Compound & Space group & Case & Method & Remark & Result \\
\hline
BiZrHfAs & P6$_3$mc & - & DFT (r2SCAN) & - & unscreened Drude plasma energy 2.37 eV; smallest principal Drude plasma energy ħω_p 2.14 eV; energy of the lowest plasmon mode 17.54 eV; percentage of solar radiation absorbed by an opaque slab 48 %; daylight transmittance of a 10 nm film 27 %; spectral width of the indefinite-permittivity range 0.00 eV \\
Y$_2$C electride & - & dilute-limit Si incorporation & r2SCAN+rVV10 & it replaces C; with a chemical potential of -1.28 eV for the replaced atom & solution enthalpy referenced to the pure solute element -0.41 eV \\
Sr$_6$YGaB$_6$O$_{18}$ & R$\bar{3}$ & electrons in the conduction band & r2SCAN + SOC & - & Seebeck coefficient (1e+18 cm⁻³ doping, 300 K) -414 uV/K; Seebeck coefficient (1e+19 cm⁻³ doping, 300 K) -222 uV/K; Seebeck coefficient (1e+20 cm⁻³ doping, 300 K) -74 uV/K \\
IrRb$_2$CsH$_6$ & Fm$\bar{3}$m & - & r2SCAN shifted to the HSE06 gap & - & long-wavelength refractive index 1.85; optical dielectric constant 3.42; optical constant n at 589 nm 1.90; V$_d$ 25; photon energy hν at the 1 per micron onset of direct absorption 4.83 eV; theoretical excess of the optical onset over the energy gap 0.22 eV \\
WP$_2$ & C2/m & Ag substitutional on W, 16.7% Ag substitution & HSEsol+SOC & - & density of states N(E) averaged over approximately E$_F$ ± 0.4 eV 0.216 states/eV per atom \\
PtSnS4 & C2/m & electrons & HSE06 + SOC & - & Seebeck coefficient (1e+18 cm⁻³ doping, 900 K) -774 uV/K; Seebeck coefficient (1e+19 cm⁻³ doping, 900 K) -576 uV/K; Seebeck coefficient (1e+20 cm⁻³ doping, 900 K) -378 uV/K; Seebeck coefficient (1e+21 cm⁻³ doping, 900 K) -186 uV/K \\
CuAuSe4 & P21/m & I on Se's site, site 2e at 0.65 0.25 0.07 & hybrid DFT (HSE06) & further charges may be stable & ε(1+/0) − E$_v$ 0.47 eV; E$_c$ − ε(1+/0) 0.02 eV \\
ZnCu$_{14}$Mn & Amm2 & - & DFT (r2SCAN) & - & formation energy from the elements 0.0 eV atom⁻¹ \\
Cu$_2$SrSi$_2$ & I4/mmm & - & r2SCAN+D3(BJ)-ATM+SOC & - & theoretical VBM–CBM gap 0.0 eV \\
AlAu$_3$Ca$_4$ & Pmm2 & - & DFT (r2SCAN) & - & absorptive part of the interband relative permittivity at 3 eV 6.2; absorptive part of the interband relative permittivity at 5 eV 4.5 \\
Cu2InCrO4 & P-3m1 & - & r2SCAN+U & - & F$_{vib}$ including zero-point energy at 50 K 63 meV atom⁻¹; F$_{vib}$ including zero-point energy at 100 K 61 meV atom⁻¹; F$_{vib}$ including zero-point energy at 200 K 50 meV atom⁻¹; F$_{vib}$ including zero-point energy at 298 K 31 meV atom⁻¹; F$_{vib}$ including zero-point energy at 600 K -62 meV atom⁻¹; F$_{vib}$ including zero-point energy at 1000 K -241 meV atom⁻¹ \\
SnScLa & P4/nmm & - & DFT (r2SCAN) & - & asymmetry parameter of the electric field gradient at Sn 0.00 \\
MoIr3 & Pm-3m & (111) surface & DFT (r2SCAN) & - & vacuum work function 5.3 eV \\
ZrSc$_4$Al & P4/mmm & - & TPSS & - & density of states N(E) averaged over approximately E$_F$ ± 0.2 eV 1.196 states/eV per atom \\
BiInRb$_2$Cl$_6$ & R3 & at the lattice parameters of K$_2$InBiCl$_6$ & hybrid DFT (HSE06) & - & theoretical lowest direct bandgap 2.659 eV \\
Sr2PtIn6 & P-3m1 & - & DFT (r2SCAN) & - & unscreened Drude plasma energy 4.48 eV; smallest principal Drude plasma energy ħω_p 4.36 eV; energy of the lowest plasmon mode 11.16 eV; plasmonic figure of merit −ε′/ε″ at 633 nm 0.86; percentage of solar radiation absorbed by an opaque slab 31 %; daylight transmittance of a 10 nm film 31 % \\
La$_8$GeSb$_5$ & I$\bar{4}$ & - & r2SCAN+rVV10 & metallic, and in good metals electrons carry most of the heat & bulk-to-shear modulus ratio 2.01; speed of longitudinal sound waves 3.82 km s⁻¹; S-wave velocity V$_S$ 2.09 km s⁻¹; average acoustic velocity 2.33 km s⁻¹; Debye characteristic temperature 219 K; minimum lattice thermal conductivity 0.44 W/m-K \\
PtIrRh$_2$La$_6$ & R3 & - & DFT (r2SCAN) & - & theoretical VBM–CBM gap 0.0 eV \\
Au$_2$USi$_2$ & P4/nmm & - & DFT (r2SCAN) & - & closest Au–Si contact distance 2.42 Å; closest U–Si contact distance 3.24 Å \\
CuAu$_5$ & P4/mmm & - & DFT (PBEsol) & - & lowest optical-branch frequency at the BZ center (negative for an imaginary mode) 39.28 1/cm \\
Fm-3m Pt(111) on Pm-3n Nb3Au(111) & - & - & r2SCAN+rVV10 & - & work of separation W$_{sep}$ 5.26 J/m²; closest atomic contact across the interface 2.54 Å; Φ(Pt) − Φ(Nb$_3$Au) 1.87 eV \\
VTiSi$_2$As$_2$ & P4mm & - & DFT (r2SCAN) & - & shortest Si–Si bond length 2.42 Å; closest V–Si contact distance 2.56 Å; closest V–As contact distance 2.61 Å; closest Ti–As contact distance 2.63 Å \\
C$_8$H$_{12}$N$_2$O$_3$ & P2$_1$ & - & r2SCAN+rVV10 & - & average Bader volume of C 7.0 Å3; average Bader volume of H 5.2 Å3; average Bader volume of O 15.8 Å3; average Bader volume of N 11.0 Å3 \\
VMnTlF$_6$ & C2 & - & r2SCAN+U & - & local magnetic moment on Mn 4.27 Bohr magnetons; local magnetic moment on V 1.55 Bohr magnetons \\